Compound  Space group  Theory  Density of states effective mass for electrons [m₀]  N_C (300 K) [cm⁻³]  Energy separation between the two lowest conduction bands [eV]  Hole effective mass m_h* [m₀]  m_dh* [m₀]  VB effective density of states at room temperature [cm⁻³]  lab value
Bi2Se3  P-3m1  r2SCAN+rVV10  0.24  2.9e+18  1.02  0.50  0.49  8.6e+18  Bi2Se3 (R-3m): hole mass = 0.25 m_e (density-of-states, from transport)
La5O2NS4  No. 12  r²SCAN  1.5  4.8e+19  0.13  2.4  4.5  2.4e+20  -